Simulation summary

KNb4O6 [P4/mmm] / r2SCAN / unscreened plasma energy of free electrons 3.48 eV / lowest plasmon 12.62 eV / sunlight absorbed by an opaque piece 59 % / daylight through a 10 nm film 37 % / width of hyperbolic range 0.00 eV / mean interband ε2 from 800 to 2500 nm 6.8
Sn2 Zr3 [#127] / r2SCAN / unscreened plasma energy of free electrons 3.13 eV / least unscreened plasma energy over polarisations 2.79 eV / lowest plasmon 15.94 eV / sunlight absorbed by an opaque piece 49 % / daylight through a 10 nm film 29 % / width of hyperbolic range 0.00 eV
Zr5S8 [C2/m] / r2SCAN / unscreened plasma energy of free electrons 2.56 eV / least unscreened plasma energy over polarisations 1.18 eV / lowest plasmon 19.69 eV / sunlight absorbed by an opaque piece 65 % / daylight through a 10 nm film 70 % / width of hyperbolic range 0.12 eV
Cu1 P2 Pd1 Sr1 [#119] / r2SCAN / unscreened plasma energy of free electrons 4.36 eV / least unscreened plasma energy over polarisations 4.29 eV / lowest plasmon 15.83 eV / plasmonic quality −ε1/ε2 at 633 nm 0.01 / sunlight absorbed by an opaque piece 54 % / daylight through a 10 nm film 40 %